Simulation summary

[r²SCAN+rVV10] Cs4RbCuO2Se [P4/mmm]: nearest neighbours (Cu–O) = 1.78 Å, nearest neighbours (Rb–O) = 2.74 Å, nearest neighbours (Cs–O) = 2.94 Å, nearest neighbours (Cs–Se) = 3.76 Å
[r²SCAN+rVV10] indium gallium aluminum antimonide (InGaAlSb3) [Imm2], (001)-oriented surface, outermost layer a half layer of In, subsurface Sb and Ga, from the bulk band edges: surface ionization energy = 4.39 eV
[r2SCAN meta-GGA] FeZn intermetallic [P4/nmm]: density = 7.86 g/cm³, energy above competing phases = 48 meV/atom, cohesive energy = 3.03 eV/atom, states at Fermi level = 0.45 per eV per atom
[r²SCAN+rVV10] Ba8As3PI4 [R-3m]: energy above hull = 1 meV/atom, cohesive energy = 4.02 eV/atom, density = 4.72 g/cm³, formation energy with spin-orbit coupling = -1.738 eV/atom
[r²SCAN+rVV10] K(110) bonded to CeO2(111) (fluorite type) (remark: this method failed a lab check: a work of adhesion's change between two substrates): work of separation = 1.03 J/m², work of adhesion (at most twice the metal's surface energy) = 0.265 J/m², contact angle = 0 degrees
[r2SCAN meta-GGA] Ni2PtIn intermetallic [P4/mmm]: site moments (Ni) = 0.50 μB, site moments (Pt) = 0.09 μB
[r²SCAN+U shifted to the HSE06 gap] LiCrV(P2O7)2 [P1]: onset of direct absorption at 1 per μm = 2.89 eV, theoretical onset above band gap = 0.30 eV, onset of direct absorption at 10 per μm = 4.29 eV, direct absorption at 589 nm = 0.00 per μm, efficiency of an ideal solar cell 0.5 μm thick by direct absorption = 6.0 %
[HSE06+SOC] Cd0.875Hg0.125Te–Mg0.5625Cd0.4375Te heterointerface, pseudomorphic on CdTe(001): electron barrier from the first layer into the second = 0.706 eV, hole barrier from the first layer into the second = 0.420 eV, theoretical first layer's gap = 1.013 eV, theoretical second layer's gap = 2.139 eV
[r2SCAN meta-GGA] Ba2SnO2Se2 [P21/m]: onset of strong absorption (10 per μm) = 2.992 eV, reflectance at 589 nm = 18.26 %, refractive index at 589 nm = 2.493, extinction coefficient at 589 nm = 0.004, refractive index at 193 nm = 1.992, extinction coefficient at 193 nm = 1.512
[r2SCAN meta-GGA] weberite-type Y3TaO7 [C2221]: rms displacement at 298 K (Y, a) = 0.075 Å, rms displacement at 298 K (Y, b) = 0.071 Å, rms displacement at 298 K (Y, c) = 0.066 Å, rms displacement at 298 K (Ta, a) = 0.064 Å, rms displacement at 298 K (Ta, b) = 0.055 Å, rms displacement at 298 K (Ta, c) = 0.055 Å
[HSE06 hybrid DFT] CoCN2 [P63/mmc]: theoretical least direct gap = 3.20 eV
[r2SCAN meta-GGA] Cu2ZnGeSe4 [I-4]: quadrupole coupling size (Ge) = 0.359 MHz, highest NQR line (Ge) = 0.060 MHz, field gradient Vzz (Se) = 28.3 ×10²¹ V/m², field gradient's asymmetry (Se) = 0.25